HSE predicts that Hf4 N6 Sr1 (#63) has a calculated direct gap E_g^dir of 1.39 eV, a calculated E_g^SOC of 1.39 eV and a calculated min. direct gap (incl. SOC) of 1.39 eV.
r2SCAN+rVV10 gives Ag2 Ba1 Br9 Cs3 (#164) a 450 nm reflectance of 4 %, a 550 nm reflectance of 3 %, a 633 nm reflectance of 12 % and a 650 nm reflectance of 12 %.
GGA-PBEsol predicts that Co1 Ge1 Mn1 V1 (#99) has an elastic stiffness constant C13 of 153.2 GPa, an elastic stiffness constant C33 of 433.4 GPa, an elastic stiffness constant C44 of 80.89 GPa, a ν_H of 0.331, a polycrystalline longitudinal sound velocity of 6.471 km s⁻¹ and a v_t (polycrystal) of 3.252 km s⁻¹.
HSE predicts that O4 Rb1 S1 Tl1 (#63) has a calculated band gap E_g of 4.7 eV.